Simulation summary

Compound & Symmetry & Theory & 300 K current-weighted mean free path of conduction electrons [nm] & Unsigned degree of spin polarization of the electric current [%] \\
\hline
Ca1 Mn1 Sb2 & P4/nmm, tetragonal & PBEsol & 8.8 & 0.0 \\